{"compound": "cubic TaPaTl₂O₆", "space_group": "Fm3̄m, #225", "method": "r2SCAN meta-GGA", "unit cell volume [Å³]": 596.0, "number of formula units Z": 4, "volume per atom [Å³]": 14.90}
{"compound": "cubic Al₄CoCdO₈", "space_group": "F4̄3m, #216", "method": "MACE-MPA-0 (machine-learned potential)", "unit cell volume [Å³]": 578.6, "number of atoms in the cell": 56, "volume per atom [Å³]": 10.33}
{"compound": "cubic AlMnLaSrO₆", "space_group": "F4̄3m, #216", "method": "DFT (PBEsol)", "unit cell volume [Å³]": 430.0, "number of atoms in the cell": 40}
{"compound": "tetragonal ZrPS", "space_group": "P4/nmm, #129", "method": "r2SCAN meta-GGA", "unit cell volume [Å³]": 102.1, "number of atoms in the cell": 6, "volume per atom [Å³]": 17.02}
{"compound": "orthorhombic Al₃In₃Sc₂N₈", "space_group": "Cmm2, #35", "method": "DFT (PBE)", "unit cell volume (32 atoms) [Å³]": 432.1, "volume per atom [Å³]": 13.50}
{"compound": "γ-GaSe", "method": "vdW-DF-cx", "unit cell volume (hexagonal axes) [Å³]": 293.6, "number of formula units Z": 6, "volume per atom [Å³]": 24.47}
{"compound": "Ti2RuNiBi2", "space_group": "I-42d", "method": "SevenNet-0 (machine-learned potential)", "unit cell volume [Å³]": 474.5, "number of formula units Z": 4, "volume per atom [Å³]": 19.77}
{"compound": "monoclinic Mn₂Sr₅O₉", "space_group": "Cm, #8", "method": "r2SCAN+U", "unit cell volume [Å³]": 447.0, "number of atoms in the cell": 32}
{"compound": "trigonal Al₂Pt₂MgCa", "space_group": "P3̄m1, #164", "method": "DFT (PBEsol)", "unit cell volume (6 atoms) [Å³]": 111.4}
{"compound": "Hf2Pb", "space_group": "Cmcm", "method": "HSE06 hybrid DFT", "unit cell volume [Å³]": 269.6, "number of formula units Z": 4}
{"compound": "orthorhombic Cu₆WTi", "space_group": "Pmm2, #25", "method": "AM05", "unit cell volume [Å³]": 98.02, "number of formula units Z": 1}
{"compound": "Hf5Ga2C3", "space_group": "R-3m", "method": "r2SCAN meta-GGA", "unit cell volume (hexagonal axes) [Å³]": 464.7, "number of atoms in the cell": 30}